Calculated properties

| formula | symmetry | case | method | electron effective mass m* [m0] |
|---|---|---|---|---|
| MgAl₂Se₄ | I-4 | - | vdW-DF3-opt2 | 0.21 |
| K₂HgSiTe₄ | I-42m | [001] axis strained uniaxially by -0.75% | MVS | 0.37 |